Computed values

[r2SCANh] Ga3P2As (C222): unit cell volume (Z = 4) = 502.6 Å³
[PBE] TiCrFe4Si2 (I41/amd): unit cell volume (Z = 4) = 359.4 Å³, volume per atom = 11.23 Å³
[r²SCAN] LiPdPtCu (P4/nmm): unit cell volume = 104.6 Å³, number of atoms in the cell = 8
[SevenNet-0 (machine-learned potential)] theta-Al2O3: unit cell volume = 192.9 Å³, number of formula units Z = 4
[HSE06+D3] C4H12CuN2O4 (P21/c): unit cell volume = 381.3 Å³, number of atoms in the cell = 46
[PBEsol] TiCoIrAl (P4222): unit cell volume = 211.2 Å³, number of atoms in the cell = 16
[PET-MAD-S 1.6 (machine-learned potential)] In2Al2PAs3 (Cm): unit cell volume = 398.7 Å³, number of formula units Z = 2
[LDA] SbRh3 (Pm-3m): unit cell volume = 59.10 Å³, number of formula units Z = 1
[SevenNet-l3i5 (machine-learned potential)] NiSn6Bi (C2/m): unit cell volume = 940.5 Å³, number of atoms in the cell = 32
[r2SCAN+rVV10] MgAgBi (F-43m): unit cell volume (Z = 4) = 313.1 Å³
[PBEsol] BeZnTeSe (Pmc21): unit cell volume (8 atoms) = 177.1 Å³, volume per atom = 22.14 Å³
[PBEsol] PtNiSi (Amm2): unit cell volume (Z = 6) = 231.3 Å³
[revTPSS] CsCl-type TmAu (Pm-3m): unit cell volume (Z = 1) = 43.06 Å³
[HSE06] delafossite CuInO2 (R-3m): unit cell volume (hexagonal axes) = 164.5 Å³, number of atoms in the cell = 12
[PET-OMat-S (machine-learned potential)] CaBeTiPb2 (P4/nmm): unit cell volume = 237.6 Å³, number of formula units Z = 2, volume per atom = 23.76 Å³
[LDA] YPdAs (F-43m): unit cell volume (12 atoms) = 242.5 Å³
[MACE-MPA-0 (machine-learned potential)] CaPdSn (P21/c): unit cell volume (Z = 4) = 290.4 Å³
[r²SCAN] chalcopyrite CdGeAs2 (I-42d): unit cell volume = 404.9 Å³, number of formula units Z = 4
[r²SCAN] Bi15CuTi15MoO56 (P1): unit cell volume (Z = 1) = 1133 Å³, volume per atom = 12.87 Å³
[r²SCAN] Ga3S4 (C2/m): unit cell volume (Z = 2) = 260.6 Å³
[PET-OMat-S (machine-learned potential)] Zr2V2CN3 (Cmmm): unit cell volume (Z = 2) = 174.0 Å³, volume per atom = 10.87 Å³
[SevenNet-0+D3(BJ) (machine-learned potential)] InGaAl4N6 (Pm): unit cell volume (12 atoms) = 137.2 Å³
[r²SCAN] LaRuSnSi (P21/m): unit cell volume = 173.9 Å³, number of atoms in the cell = 8
[r²SCAN] Ba2Mn2SbAsF2 (Pmma): unit cell volume (Z = 2) = 373.8 Å³